formula & space group & theory & result \\
\hline
Cu5InSi & P4/mmm & r2SCAN & volume of the conventional unit cell 96.32 Å³; number of atoms in the cell 7; volume per atom 13.76 Å³ \\
LaRh2Al3 & Cmcm & r2SCAN & volume of the conventional unit cell (24 atoms) 442.1 Å³ \\
Ru2CoAl4 & R-3m & MACE-MPA-0 (machine-learned potential) & volume of the conventional unit cell (hexagonal axes) 302.0 Å³; number of atoms in the cell 21; volume per atom 14.38 Å³ \\
YScNi2Bi2 & P-4m2 & LDA & volume of the conventional unit cell 120.4 Å³; number of formula units Z 1; volume per atom 20.07 Å³ \\
SbB2O4F & P1 & r²SCANh & volume of the conventional unit cell (Z = 1) 78.96 Å³; volume per atom 9.870 Å³ \\
AlB4N5 & I-4m2 & SevenNet-l3i5 (machine-learned potential) & volume of the conventional unit cell (Z = 2) 136.8 Å³; volume per atom 6.838 Å³ \\
Ag2CuSn & Fm-3m & AM05 & volume of the conventional unit cell 273.8 Å³; number of formula units Z 4 \\
HfZrSTeSe2 & Pm & rev-vdW-DF2 & volume of the conventional unit cell 155.2 Å³; number of formula units Z 1 \\
ZnSc2GeO6 & P-3m1 & BEEF-vdW & volume of the conventional unit cell (Z = 1) 128.8 Å³ \\
MoHg8As7P8 & P1 & r2SCAN & volume of the conventional unit cell (24 atoms) 603.6 Å³ \\
HgCd3Te4 & I-42m & r²SCAN+rVV10 & volume of the conventional unit cell 554.7 Å³; number of atoms in the cell 16 \\
Mn2Co2Ni2Au2N & Fmmm & PBEsol & volume of the conventional unit cell (36 atoms) 419.2 Å³ \\
Pb2Cu(BO3)2 & C2/m & r²SCAN+rVV10 & volume of the conventional unit cell (Z = 2) 270.8 Å³ \\
Tl5IBr4 & I4/mmm & r²SCAN+rVV10 & volume of the conventional unit cell 744.4 Å³; number of formula units Z 2 \\
FePd8Ni2 & C2/m & r2SCAN & volume of the conventional unit cell 310.2 Å³; number of formula units Z 2 \\
Ba40MoGeBi14O16 & I4/mmm & r²SCAN+rVV10 & volume of the conventional unit cell 4879 Å³; number of atoms in the cell 144; volume per atom 33.88 Å³ \\